Simulation summary

GGA-PBEsol gives TiCo4Ni (F-43m) a unit cell volume of 273.5 Å³ and a number of formula units Z of 4. r²SCAN gives CoIn8 (P-62m) a volume of the conventional unit cell (9 atoms) of 210.6 Å³ and a volume per atom of 23.40 Å³. r2SCAN+rVV10 predicts that chalcopyrite AgGaSe2 has a cell volume (Z = 4) of 391.5 Å³ and a volume per atom of 24.47 Å³. optB88-vdW predicts that stannite Cu2HgSnS4 has a cell volume (16 atoms) of 358.5 Å³. GGA-PBEsol gives SrNiAgSi2 (F222) a unit-cell volume of 354.7 Å³, a number of atoms in the cell of 20 and a volume per atom of 17.74 Å³. GGA-PBEsol predicts that PtNi7 (P-6m2) has a unit cell volume (8 atoms) of 88.77 Å³ and a volume per atom of 11.10 Å³. r2SCAN+rVV10 gives ScSb3S6 (Cmc21) a cell volume V (40 atoms) of 949.2 Å³. r2SCANh predicts that Mg4ZnO5 (R-3m) has a unit cell volume (hexagonal axes) of 279.0 Å³, a number of formula units Z of 3 and a volume per atom of 9.300 Å³. r2SCAN+rVV10 predicts that Lu3Cu2AgO6 (C2/m) has a cell volume V of 352.7 Å³, a number of atoms in the cell of 24 and a volume per atom of 14.70 Å³. GGA-PBEsol gives NbCu2 (Immm) a unit cell volume (Z = 2) of 81.11 Å³. PET-OMAD-S (machine-learned potential) predicts that RuPS (P21/c) has a unit cell volume of 176.3 Å³, a number of atoms in the cell of 12 and a volume per atom of 14.69 Å³. PET-MAD-S 1.6 (machine-learned potential) gives Rb2PtS2 (Immm) a unit cell volume (Z = 2) of 264.6 Å³ and a volume per atom of 26.46 Å³. PET-MAD-S 1.6 (machine-learned potential) gives CaYAu2Zn2 (C2/m) a unit cell volume (12 atoms) of 254.4 Å³ and a volume per atom of 21.20 Å³. r²SCAN gives BiAsTe (Pnma) a volume of the unit cell of 379.7 Å³ and a number of atoms in the cell of 12. r²SCAN predicts that La3BN2(CN2)3 (P2/m) has a conventional cell volume of 268.9 Å³, a number of formula units Z of 1 and a volume per atom of 17.93 Å³. PET-OMat-S (machine-learned potential) predicts that Nb6Co2BiSb (Pm) has a cell volume of 184.6 Å³ and a number of atoms in the cell of 10.